tetragonal Hf-Zr-Sn compound HfZrSn (P4/nmm) was studied in DFT (PBEsol), where its softest optical mode frequency at q = 0 (negative if unstable) equals 77.83 cm^-1.

Holes in theta-Al2O3 was studied in r²SCAN+SOC, where its S (900 K, doping 1e+18 cm⁻³) equals 792 uV/K, its S (900 K, doping 1e+19 cm⁻³) equals 593 uV/K, its S (900 K, doping 1e+20 cm⁻³) equals 395 uV/K and its S (900 K, doping 1e+21 cm⁻³) equals 202 uV/K.